At the r²SCAN level, Mg₂Ti₃O₈ [P6₃mc] shows a bulk modulus of 144 GPa. As measured, ZrO2 (P21/c) has a bulk modulus of 210 GPa (ZrO2 type, 7-coordinated). According to r²SCAN, baddeleyite (zirconium oxide) has a bulk modulus of 176 GPa. At the r²SCAN level, Ti5Te4 [I4/m] shows a bulk modulus of 39 GPa. At the r²SCAN level, NZP-type SrZr₄(PO₄)₆ shows a bulk modulus of 60 GPa.